Crystal & Symmetry & Method & Remark & Result \\
\hline
GdHfF7 & P21 & DFT-r2SCAN & - & crystal density 5.46 g/cm^3; ΔE vs. competing phases 13 meV/atom; cohesive energy 6.05 eV atom⁻¹ \\
Pm3Ac2As2S2 & P-3m1 & r2SCAN+rVV10 & 4f moments left out; the magnetic order is undecided & net spin moment 0.19 μB per atom \\
ZnSi$_{4}$P$_{4}$Br$_{2}$ & R$\bar{3}$m & r2SCAN+rVV10 & - & atomic volume 21.7 Å³/atom \\
MgZnSe$_{2}$ & P3m1 & MS2 & - & calculated minimum vertical band gap 2.085 eV \\